Calculated properties

HSE06+SOC run on SnGe3Te4 [R3m], hole carriers finished: Seebeck coefficient S at T = 300 K and doping concentration 1e+18 cm⁻³ = 204 μV/K, Seebeck coefficient S at T = 300 K and doping concentration 1e+19 cm⁻³ = 80 μV/K, Seebeck coefficient S at T = 300 K and doping concentration 1e+20 cm⁻³ = 90 μV/K
DFT-r2SCAN run on Ga6La [P4/nbm] finished: density = 6.50 g/cm^3
PBE0 run on B4 zinc oxide, Sn_Zn–Ag_Zn complex finished: binding energy of the complex for Ag_Zn^{0} + Sn_Zn^{2+} ⇌ (Ag_Zn-Sn_Zn)^{2+} (energy released on pairing) = 0.32 eV, binding energy of the complex for Ag_Zn^{-} + Sn_Zn^{2+} ⇌ (Ag_Zn-Sn_Zn)^{+} (energy released on pairing) = 1.05 eV
DFT-HSE06 run on Al2ZnNi3 [P4/mmm] finished: lowest q = 0 optical phonon frequency ν_opt (minus sign if imaginary) = 136.4 1/cm
r2SCAN+rVV10 shifted to the HSE06 gap run on TbRb2SbTe4 [P2/m] finished: refractive index in the long-wavelength limit = 2.97, ε∞ = 8.83, real refractive index (589 nm) = 3.96, long-wavelength birefringence = 0.384, 589 nm birefringence = 1.199, direct absorption edge (α = 1 μm⁻¹) = 1.93 eV
DFT-r2SCAN run on Ga3ZnAg4La2 [P-4m2] finished: lightness (L*) = 81, CIELAB a* (+ red, − green) = -3, CIE b* = 11, chroma (C*ab) = 11
DFT-r2SCAN run on Ag6La5Ca [Cmmm] finished: free-carrier plasma frequency = 3.70 eV, square root of the mean-square Fermi velocity = 4.40 ×10⁵ m/s, ρ·λ = 16.5 ×10⁻¹⁶ Ω m², min. plasma freq. = 3.25 eV, largest principal value of ωp = 4.12 eV, ρ × λ (best axis) = 13.4 ×10⁻¹⁶ Ω m²
DFT-r2SCAN run on Np3S6H [Cmc21] finished: free-carrier plasma frequency = 0.80 eV, square root of the mean-square Fermi velocity = 1.11 ×10⁵ m/s, ρ·λ = 92.2 ×10⁻¹⁶ Ω m², min. plasma freq. = 0.17 eV, largest principal value of ωp = 1.08 eV, ρ × λ (best axis) = 46.6 ×10⁻¹⁶ Ω m²
HSE06 on a learned potential's paths run on Mn3Ba4O10 [Cmce], O diffusion via vacancies, ion charge: -2, path: the easiest finished: E_mig = 0.49 eV
DFT-r2SCAN run on PbZrO3 [Pba2] finished: effective mass of holes in the b direction = 0.71 m₀, a-axis hole effective mass = 0.85 m₀, hole effective mass along [001] = 1.0 m₀
r2SCAN+U shifted to the HSE06 gap run on FeMnNa2O4 [P2/m] finished: calculated onset–gap separation (E_onset − E_gap) = 0.83 eV, direct absorption edge (α = 10 μm⁻¹) = 2.96 eV, direct absorption coefficient at 589 nm = 0.50 per μm, photovoltaic efficiency limit of a 0.5 μm film from direct optical transitions = 13.8 %
r2SCAN+U run on Cr10SrO15 [Cmce] finished: bulk modulus B0 = 174 GPa